Computed values

With PET-MAD corrected by r2SCAN+rVV10, by thermodynamic integration, we obtain for TlCu2Se2 [I4/mmm, No. 139] a heat of fusion by a potential corrected by DFT of 60.5 kJ/mol, a change of volume on melting by a potential corrected by DFT of 5.7 % and a melting point of 860 K.